Computed values

r2SCAN+rVV10 predicts that Ba2AcN2 (P-3m1) has a calculated density of 6.11 g/cm3, an E_compound − E_competing phases of -1 meV per atom, an atomization energy per atom of 4.50 eV per atom and a total DOS at the Fermi energy of 0.42 per eV per atom.